Simulation summary

1. Rb₂Zr₅Se₆S₂ (space group No. 164): r2SCAN spectral width of the hyperbolic region 0.79 eV, CIELAB chroma 16, lightness in CIE L*a*b* colour space 63, a* (CIE 1976 L*a*b*) 9, b* color value (+ yellow, − blue) 13, minimum ħω_p over polarizations 0.07 eV